DFT results

According to r2SCAN, In 3d in Pt3In7 in No. 229 (reference: indium, in space group 139) has a binding energy with respect to EF of 443.85 eV, a shift in binding energy of -0.05 eV, a ΔBE (initial-state contribution) of -0.13 eV and a screening contribution to ΔEB of 0.08 eV. According to r2SCAN, the Hf 4f core level of Hf3TiN4 in Pm-3m (reference: hafnium, in space group 194) has a binding energy with respect to EF of 14.97 eV, a shift in binding energy of 0.77 eV, a ΔBE (initial-state contribution) of 0.58 eV and a screening contribution to ΔEB of 0.19 eV. At the HSE06 level, Ru 3d5/2 in YRuGa3 in No. 221 shows a binding energy with respect to EF of 277.52 eV. At the r2SCAN level, Cu 2p in HfCuSiAs in No. 129 (reference: copper, in space group 225) shows a binding energy with respect to EF of 933.54 eV, a shift in binding energy of 0.84 eV, a ΔBE (initial-state contribution) of 0.60 eV and a screening contribution to ΔEB of 0.24 eV.